Calculated properties

Crystal  Space group  Case  Theory  Remark  Result
ordered Mg<sub>0.75</sub>Cd<sub>0.25</sub>Te  P-4m2, #115  In<sub>Cd</sub>  r²SCAN+rVV10 with HSE06 band edges  -  unpaired electrons (charge +1) 0.00; unpaired electrons (charge 0) 1; unpaired electrons (charge -1) 0.00
Rb2TiAt6  Fm-3m  -  r²SCAN+rVV10 shifted to the HSE06 gap  -  direct absorption at 589 nm 55 per μm; efficiency of an ideal solar cell 0.5 μm thick by direct absorption 29.4 %
ordered AgGa<sub>0.25</sub>Al<sub>1.75</sub>  P-3m1, #164  -  DFT-r2SCAN  -  field gradient Vzz (Ga) -6.20 ×10²¹ V/m²; field gradient's asymmetry (Ga) 0.00; quadrupole coupling size (Ga) 25.6 MHz; highest NQR line (Ga) 12.8 MHz
In6S4Se2Te3  Cm  -  optB88-vdW  -  theoretical band gap 0.00 eV
KLaSe<sub>2</sub>  R-3m, #166  on the lattice of RbLaSe2  DFT (LDA)  -  hole mass (harmonic mean over directions) 0.606 m_e
NbRhGe  Pnma  -  HSE06 + SOC  -  undoped Seebeck coefficient (c, 300 K) 17 μV/K; undoped Seebeck coefficient (c, 600 K) 19 μV/K; undoped Seebeck coefficient (c, 900 K) 17 μV/K
Am<sub>5</sub>V<sub>2</sub>O<sub>12</sub>  C2/m, #12  -  r²SCAN+U  -  magnetisation 1.30 T; spin polarisation at Fermi level 100 %
Ca<sub>8</sub>Ir<sub>2</sub>Sn  C2, #5  -  DFT-r2SCAN  metallic, and in good metals electrons carry most of the heat  bulk over shear modulus 2.09; longitudinal sound speed 3.61 km/s; transverse sound speed 1.95 km/s; mean sound speed 2.18 km/s; Debye temperature 205 K; minimum lattice thermal conductivity 0.42 W/(m K)
Au<sub>2</sub>MnSn  P4/mmm, #123  -  DFT-r2SCAN  -  states at the Fermi level per eV per atom of its element (Au 5d) 0.056; states at the Fermi level per eV per atom of its element (Mn 3d) 0.26; states at the Fermi level per eV per atom of its element (Sn 5s) 0.078; states at the Fermi level per eV per atom of its element (Sn 5p) 0.33
LaMgPt<sub>2</sub>Ga<sub>2</sub>  P-3m1, #164  -  DFT-r2SCAN  -  colour CIELAB (L*) 75; colour CIELAB (a*) 6; colour CIELAB (b*) 9; colour CIELAB (C*) 10
Ca<sub>2</sub>IrPt<sub>3</sub>Si<sub>4</sub>  P-4m2, #115  -  DFT-r2SCAN  metallic, and in good metals electrons carry most of the heat  bulk over shear modulus 2.24; longitudinal sound speed 5.05 km/s; transverse sound speed 2.67 km/s; mean sound speed 2.99 km/s; Debye temperature 346 K; minimum lattice thermal conductivity 0.87 W/(m K)
TlAg<sub>2</sub>BiI<sub>6</sub>  R3, #146  -  r²SCAN+rVV10  -  electrons per atom (filled shells, Tl 6s) 2.0; band centre from the valence band top (filled shells, Tl 6s) -4.34 eV; electrons per atom (filled shells, Tl 6p) 1.0; electrons per atom (filled shells, Ag 4d) 9.9; band centre from the valence band top (filled shells, Ag 4d) -2.97 eV; electrons per atom (filled shells, Bi 6s) 2.0
CdGa<sub>2</sub>SnAs<sub>4</sub>  I-42m, #121  -  r²SCAN + SOC  The undoped crystal's own electrons and holes change the coefficient by 10 μV/K or more up to 10¹⁹ per cm³ at 600 K and up to 10¹⁹ at 900 K, and the second set's often at heavier doping and lower temperature too. Those values, of which some even have their sign reversed, hang on the gap, and on giving electrons and holes the same relaxation time. r2SCAN usually makes a gap too narrow. HSE06 gives these bands a gap of 0.57 eV  undoped conductivity over relaxation time (a, 300 K) 0.017 ×10¹⁸ per Ω m s; undoped conductivity over relaxation time (a, 600 K) 0.31 ×10¹⁸ per Ω m s; undoped conductivity over relaxation time (a, 900 K) 0.97 ×10¹⁸ per Ω m s; undoped conductivity over relaxation time (c, 300 K) 0.013 ×10¹⁸ per Ω m s; undoped conductivity over relaxation time (c, 600 K) 0.24 ×10¹⁸ per Ω m s; undoped conductivity over relaxation time (c, 900 K) 0.78 ×10¹⁸ per Ω m s
PdSnP  P2<sub>1</sub>/c, #14  -  DFT-r2SCAN  -  reflectance (450 nm) 54 %; reflectance (550 nm) 55 %; reflectance (633 nm) 54 %; reflectance (650 nm) 53 %
Hf<sub>2</sub>Mn<sub>3</sub>Al  P6<sub>3</sub>/mmc, #194  -  DFT-PBEsol  -  volume 14.2 Å³/atom
C<sub>2</sub>H<sub>7</sub>N<sub>4</sub>O<sub>5</sub>PZn  P2<sub>1</sub>/c, #14  -  r²SCAN+rVV10  -  nearest neighbours (N–H) 1.01 Å; nearest neighbours (C–O) 1.24 Å; nearest neighbours (C–N) 1.32 Å; nearest neighbours (P–O) 1.51 Å; nearest neighbours (Zn–O) 1.91 Å
La[B(OH)4](SO4)·H2O  P-1  -  r²SCAN + SOC  -  r2SCAN gap with the coupling 5.70 eV
Rb2TeSe4  C2/m  -  HSE06 + SOC  -  undoped Seebeck coefficient (900 K) -366 μV/K
Sr<sub>2</sub>SbAs<sub>3</sub>O<sub>12</sub>  P-31m, #162  gap: HSE06, wavelength: 589, thickness: 500  r²SCAN with independent particles and HSE06's gap, at long wavelengths  -  long-wave refractive index by independent particles 1.78; long-wave birefringence by independent particles 0.044
Ge<sub>25</sub>Se<sub>48</sub>Te<sub>27</sub> glass  -  -  r²SCAN+rVV10  a learned potential made the glass  harmonic heat capacity (100 K) 0.196 J/(g K); harmonic heat capacity (150 K) 0.231 J/(g K); harmonic heat capacity (200 K) 0.248 J/(g K); harmonic heat capacity (250 K) 0.257 J/(g K); harmonic heat capacity (300 K) 0.262 J/(g K); harmonic heat capacity (400 K) 0.268 J/(g K)
KCrSnS4  Pm  -  DFT-r2SCAN  -  rms displacement at 298 K (K, a) 0.245 Å; rms displacement at 298 K (K, b) 0.131 Å; rms displacement at 298 K (K, c) 0.137 Å; rms displacement at 298 K (Cr, a) 0.077 Å; rms displacement at 298 K (Cr, b) 0.076 Å; rms displacement at 298 K (Cr, c) 0.105 Å
C<sub>5</sub>H<sub>5</sub>N<sub>3</sub>Te  P-1, #2  -  rVV10  -  volume 12.0 Å³/atom
Ca<sub>3</sub>Y<sub>3</sub>As<sub>2</sub>PS<sub>3</sub>  Cm, #8  -  AM05  doubtful: it includes the strain energy of another functional's geometry  energy of mixing from CaYAsS and CaYPS in the R3m structure 1.098 meV/atom
Mg<sub>3</sub>Al<sub>2</sub>Si<sub>3</sub>O<sub>12</sub>  Ia-3d, #230  -  DFT-r2SCAN  the highest polar mode's  TO phonon at Γ 979 cm⁻¹